Calculated properties

Task: estimate the r2SCAN meta-GGA result for monoclinic Ta₂K₃AsS₁₁ (space group Cc, no. 9).
Answer: cohesive energy 4.13 eV per atom

Task: estimate the r2SCAN+rVV10 result for lacunar spinel V₄GaSe₈ (space group F4̄3m, no. 216).
Answer: cohesive energy 4.34 eV per atom